Simulation summary

Within Stillinger-Weber (force field), CdHgZn2Te4 (Cm) (remark: without LO-TO splitting) is found to have a maximum zone-center phonon frequency (no LO-TO splitting) of 267 cm-1.
Within r²SCAN, Al2SnO5 (No. 63) (remark: without LO-TO splitting) is found to have a maximum zone-center phonon frequency (no LO-TO splitting) of 880 cm-1.
SrTa2Sb2O11 (No. 8) was studied in PET-MAD-S 1.6 (machine-learned potential) (remark: without LO-TO splitting), where its maximum zone-center phonon frequency (no LO-TO splitting) equals 973 cm-1.
ScMoN3 (No. 40) (+4.5% biaxial strain in the (100) plane) was studied in MACE-MPA-0 (machine-learned potential) (remark: without LO-TO splitting), where its maximum zone-center phonon frequency (no LO-TO splitting) equals 773 cm-1.
hexagonal Na3P (P63/mmc) was studied in r²SCAN (remark: without LO-TO splitting), where its maximum zone-center phonon frequency (no LO-TO splitting) equals 241 cm-1.
Mg4Zn3O7 (R3m) was studied in rigid-ion Morse (force field) (remark: without LO-TO splitting), where its maximum zone-center phonon frequency (no LO-TO splitting) equals 722 cm-1.
Ga2Al3As4Sb (No. 160) was studied in r²SCAN (remark: without LO-TO splitting), where its maximum zone-center phonon frequency (no LO-TO splitting) equals 381 cm-1.
Within r2SCAN+U, BaNd2Mn2O7 (No. 139) (remark: has imaginary modes; without LO-TO splitting) is found to have a maximum zone-center phonon frequency (no LO-TO splitting) of 599 cm-1.
YScAl2N4 (No. 123) was studied in HSE06 (remark: without LO-TO splitting), where its maximum zone-center phonon frequency (no LO-TO splitting) equals 703 cm-1.
Within PET-MAD-S 1.6 (machine-learned potential), Zn2Si (No. 225) (+1% biaxial strain in the (001) plane) (remark: without LO-TO splitting) is found to have a maximum zone-center phonon frequency (no LO-TO splitting) of 212 cm-1.
Within HSE06+D3(BJ), CoAsO4 (No. 12) (+1.2% biaxial strain in the (100) plane) (remark: without LO-TO splitting) is found to have a maximum zone-center phonon frequency (no LO-TO splitting) of 716 cm-1.
Hg5S3Te2 (No. 160) was studied in PBEsol (remark: without LO-TO splitting), where its maximum zone-center phonon frequency (no LO-TO splitting) equals 268 cm-1.